CdInSbTe (Pmn21) / r2SCAN+rVV10 / volume of the unit cell (8 atoms): 277.2 Å³
K1 O6 Sc1 Sn2 (P4/mmm, No. 123) / PBEsol / conventional cell volume (Z = 1): 128.0 Å³ / volume per atom: 12.80 Å³